compound; symmetry; functional; result
tetragonal LaMgIn2Al; I-4m2; r2SCAN; "energy above the convex hull 47 meV per atom; cohesive energy Ec 3.22 eV per atom; density of states at the Fermi energy 0.54 per eV per atom; bare electronic specific heat coefficient γ 6.30 mJ/(mol K²); density 5.53 g/cm3"
monoclinic Y6GaTe3Se2; C2/m; r2SCAN+rVV10; "energy above the convex hull 0.0 meV per atom; cohesive energy Ec 5.16 eV per atom; density of states at the Fermi energy 0.39 per eV per atom; bare electronic specific heat coefficient γ 11.2 mJ/(mol K²); density 5.91 g/cm3; ΔHf (incl. SOC) -1.653 eV per atom"
rhombohedral SrCuGaAl; R3m; r2SCAN; "energy above the convex hull 92 meV per atom; cohesive energy Ec 3.37 eV per atom; density of states at the Fermi energy 0.38 per eV per atom; bare electronic specific heat coefficient γ 3.60 mJ/(mol K²); density 4.63 g/cm3"
monoclinic Tl2PaPuS4; P2/m; r2SCAN+rVV10; "energy above the convex hull 92 meV per atom; cohesive energy Ec 4.86 eV per atom; density of states at the Fermi energy 0.30 per eV per atom; bare electronic specific heat coefficient γ 5.68 mJ/(mol K²); density 7.90 g/cm3; ΔHf (incl. SOC) -1.371 eV per atom"
Sr3Ca; C2/m; r2SCAN; "energy above the convex hull 21 meV per atom; cohesive energy Ec 1.85 eV per atom; density of states at the Fermi energy 1.10 per eV per atom; bare electronic specific heat coefficient γ 10.36 mJ/(mol K²); density 2.36 g/cm3"
Cu3MgFe2O8; R-3m; r2SCAN+U; "energy above the convex hull 60 meV per atom; density of states at the Fermi energy 0.24 per eV per atom; bare electronic specific heat coefficient γ 8.0 mJ/(mol K²); density 5.29 g/cm3"
rhombohedral Sc3Fe7Al2; R-3m; r2SCAN; "energy above the convex hull 25 meV per atom; cohesive energy Ec 4.54 eV per atom; density of states at the Fermi energy 0.57 per eV per atom; bare electronic specific heat coefficient γ 16.0 mJ/(mol K²); density 5.48 g/cm3"
orthorhombic Cr2IrPt; Pmm2; r2SCAN; "energy above the convex hull 63 meV per atom; cohesive energy Ec 5.24 eV per atom; density of states at the Fermi energy 0.69 per eV per atom; bare electronic specific heat coefficient γ 6.48 mJ/(mol K²); density 14.6 g/cm3; ΔHf (incl. SOC) -0.295 eV per atom"
monoclinic EuPt2(SO4)4; C2/m; r2SCAN; "energy above the convex hull 0.0 meV per atom; cohesive energy Ec 4.50 eV per atom; density of states at the Fermi energy 0.36 per eV per atom; bare electronic specific heat coefficient γ 19.6 mJ/(mol K²); density 4.64 g/cm3; ΔHf (incl. SOC) -1.427 eV per atom"
Cu3Ag3Zn2; Amm2; r2SCAN; "energy above the convex hull 99 meV per atom; cohesive energy Ec 2.87 eV per atom; density of states at the Fermi energy 0.25 per eV per atom; bare electronic specific heat coefficient γ 4.64 mJ/(mol K²); density 9.37 g/cm3"
MgTiAu4; P4/mmm; r2SCAN; "energy above the convex hull 55 meV per atom; cohesive energy Ec 3.80 eV per atom; density of states at the Fermi energy 0.39 per eV per atom; bare electronic specific heat coefficient γ 5.46 mJ/(mol K²); density 13.84 g/cm3; ΔHf (incl. SOC) -0.476 eV per atom"
cubic HfRuAl3; Pm-3m; r2SCAN; "energy above the convex hull 98 meV per atom; cohesive energy Ec 5.26 eV per atom; density of states at the Fermi energy 0.38 per eV per atom; bare electronic specific heat coefficient γ 4.45 mJ/(mol K²); density 7.45 g/cm3; ΔHf (incl. SOC) -0.572 eV per atom"